First-principles data

According to HSE06, a C-for-O substitution (C_O) in amorphous Al2O3 (site-averaged) (remark: this method missed its lab check; a learned potential made the glass; often inside a band) has a vertical level above valence band (charge +1 to 0) of 5.61 eV, a vertical level below conduction band (charge +1 to 0) of -0.15 eV, a vertical level above valence band (charge 0 to +1) of 0.24 eV, a vertical level below conduction band (charge 0 to +1) of 5.22 eV, a vertical level above valence band (charge -1 to -2) of 5.90 eV and a vertical level below conduction band (charge -1 to -2) of -0.44 eV.